Computed values

[r2SCAN meta-GGA] Ti2Ge3 (Cmce): density ρ = 6.21 g/cm^3, decomposition energy ΔEd (compound minus competing phases) = 124 meV per atom, cohesive energy Ec = 4.61 eV per atom, density of states at the Fermi level = 0.43 per eV per atom
[r2SCAN meta-GGA] D03 Fe3Ga (Fm-3m): real dielectric function ε1(633 nm) = -3.2, imaginary permittivity ε″ at 633 nm = 20
[r2SCAN meta-GGA] ordered Cd0.75Mg0.25Se0.25Te0.75 (Pmm2) (remark: without LO-TO splitting): highest Γ-point phonon frequency = 256 cm^-1
[PBE0] rutile tin dioxide (P4_2/mnm), H(i)-v(O) pair (remark: the atom fills the vacancy): E_bind for v(O)^0 + H(i)^1+ → (v(O)–H(i))^1+ (> 0 is attractive) = 0.60 eV
[r2SCAN meta-GGA] Sc2Pd9Pt (P4/mmm): zz component of the Sc electric-field-gradient tensor in its principal axis system = -0.19 ×10²¹ V/m², η of the EFG at Sc = 0.00, abs(CQ) for Sc = 1.04 MHz, position of the highest-frequency peak in the scandium NQR spectrum = 0.222 MHz
[HSE06 hybrid DFT] TiMo4 (R-3m), in the CrMo4 lattice: softest optical mode frequency at q = 0 (negative if unstable) = 227.8 cm^-1
[GGA-PBEsol] In4NP2As (Pmm2), S(P) defect, substituted fraction x = 1/8: density of states within about 0.4 eV of the Fermi energy = 0.112 states/eV per atom
[r2SCAN meta-GGA] CaSc5 (Cm): zz component of the Ca electric-field-gradient tensor in its principal axis system = 1.83 ×10²¹ V/m², η of the EFG at Ca = 0.45, abs(CQ) for Ca = 1.80 MHz, position of the highest-frequency peak in the calcium NQR spectrum = 0.378 MHz
[HSE06 hybrid DFT] ordered In0.2Ga0.4Al0.4P (I-4m2): softest optical mode frequency at q = 0 (negative if unstable) = 70.89 cm^-1
[r2SCAN meta-GGA] MnCr2Te4 (Fdd2): cell volume per atom = 25.5 Å3/atom
[r2SCAN+U shifted to the HSE06 gap] Sr2FeScO5 (Cmc2_1): long-wavelength index of refraction = 1.97, ε_inf = 3.88, n at 589 nm = 2.02, optical birefringence (λ → ∞) = 0.046, 589 nm birefringence = 0.050, Abbe no. = 28
[r2SCAN + spin-orbit coupling] MgNi2H3 (Cmce), electrons (remark: The undoped crystal's own electrons and holes change the coefficient by 10 μV/K or more up to 10²¹ per cm³ at 300 K, up to 10²¹ at 600 K and up to 10²¹ at 900 K, and the second set's often at heavier doping and lower temperature too. Those values, of which some even have their sign reversed, hang on the overlap, and on giving electrons and holes the same relaxation time. r2SCAN can close a real gap): absolute Seebeck coefficient S(T = 300 K) at doping level N = 1e+18 cm⁻³ = 0 μV K⁻¹, absolute Seebeck coefficient S(T = 300 K) at doping level N = 1e+19 cm⁻³ = 0 μV K⁻¹, absolute Seebeck coefficient S(T = 300 K) at doping level N = 1e+20 cm⁻³ = 1 μV K⁻¹, absolute Seebeck coefficient S(T = 300 K) at doping level N = 1e+21 cm⁻³ = 2 μV K⁻¹
[r2SCAN+rVV10] C4H20FO4P (I4_1/a): K0 = 19 GPa
[r2SCAN+rVV10] Cs4OBrF (P21/m): energy above the hull (EAH) = 78 meV per atom, cohesive energy Ec = 3.07 eV per atom, density ρ = 4.39 g/cm^3
[B1WC] Li2Ba2BiSb (Imma): calculated minimum direct energy gap = 0.919 eV
[GGA-PBEsol] LuMoFe (Imma): enthalpy of formation = -0.02 eV per atom
[r2SCAN meta-GGA] MnNi2 (I41/amd): absorptive part of the interband relative permittivity at 0.5 eV = 28, absorptive part of the interband relative permittivity at 0.75 eV = 27, absorptive part of the interband relative permittivity at 1 eV = 29, absorptive part of the interband relative permittivity at 1.25 eV = 28, absorptive part of the interband relative permittivity at 1.5 eV = 26, absorptive part of the interband relative permittivity at 2 eV = 22
[HSEsol] Mg6AuGa (I4/mmm): calculated VBM–CBM gap = 0.00 eV
[r2SCAN+rVV10] GaP(110) [F-43m] covered by Ho2O3(110) [Ia-3]: interfacial work of separation = 1.62 J m-2, shortest distance across the interface = 1.90 Å, interface dipole barrier = -2.62 eV
[r2SCAN meta-GGA] Y2RhPd3Ge4 (P-4m2): σ_abs/V for a small spherical nanoparticle in water at λ = 400–700 nm = 21 μm²/μm³, σ_abs/V for a small spherical nanoparticle in water at λ = 700–1350 nm = 5.7 μm²/μm³
[GGA-PBEsol] NaAgIn2S2Te2 (C2): enthalpy of formation = -0.49 eV per atom
[r2SCAN+U] Tl2NiCrF6 (I4/mmm): electron effective mass mn* (density of states) = 0.66 m_e, CB effective density of states at 300 K = 1.3e+19 per cm³, energy of the next same-spin conduction band above the lowest conduction band = 0.45 eV, mh = 2.6 m_e, hole DOS mass mdh = 6.4 m_e, NV (300 K) = 4.1e+20 per cm³
[HSE06 hybrid DFT] Na3In3CrBr8 (C2/m): max abs(m) in Cr atomic spheres = 3.60 Bohr magnetons
[r2SCAN meta-GGA] ErNiSi3 (Cmmm): shear modulus of elasticity = 94.2 GPa, E = 228 GPa, Poisson coefficient = 0.21, density ρ = 6.47 g/cm^3, inverse volume compressibility = 130 GPa, universal elastic anisotropy index = 0.12